Computed values

With HSE06, we obtain for Bi2InO4F in C2/m, #12 an electronic permittivity of 5.08, a refractive index of 2.25, a birefringence of 0.146, a reflectance below the gap of 0.149 and an electronic polarisability of 15.5 Å³ per formula unit.
With r²SCAN, we obtain for cubic perovskite RbPbF3 in Pm-3m, #221 (remark: has imaginary modes) an electronic permittivity of 2.69, a refractive index of 1.64, a birefringence of 0.000, a reflectance below the gap of 0.059, an electronic polarisability of 9.50 Å³ per formula unit and a highest polar longitudinal frequency of 372 cm-1.
With HSE06, we obtain for Ag3ZnF6 in P2_1/c, #14 an electronic permittivity of 3.19, a refractive index of 1.79, a birefringence of 0.201, a reflectance below the gap of 0.080 and an electronic polarisability of 13.7 Å³ per formula unit.
With r²SCAN, we obtain for InGeO3 in P-31m, #162 an electronic permittivity of 3.84, an ionic permittivity of 4.93, a refractive index of 1.96, a birefringence of 0.093, a reflectance below the gap of 0.105 and an electronic polarisability of 8.46 Å³ per formula unit.
With HSE06, we obtain for Pb2(SeO4)F2 in C2/c, #15 an electronic permittivity of 3.58, a refractive index of 1.89, a birefringence of 0.019, a reflectance below the gap of 0.095 and an electronic polarisability of 15.1 Å³ per formula unit.
Calculations on BaAgBSe3 in C2/m, #12 with HSE06 yield an electronic permittivity of 5.90, a refractive index of 2.43, a birefringence of 0.311, a reflectance below the gap of 0.174 and an electronic polarisability of 22.5 Å³ per formula unit.
Calculations on Pd2GeO6 in C2/m, #12 with r²SCAN and r²SCAN+rVV10 yield an electronic permittivity of 6.88, an ionic permittivity of 4.35, a refractive index of 2.62, a birefringence of 1.083, a reflectance below the gap of 0.201 and an electronic polarisability of 15.9 Å³ per formula unit.
With HSE06, we obtain for benitoite-type KMgP3O9 an electronic permittivity of 2.30, a refractive index of 1.52, a birefringence of 0.013, a reflectance below the gap of 0.042 and an electronic polarisability of 13.5 Å³ per formula unit.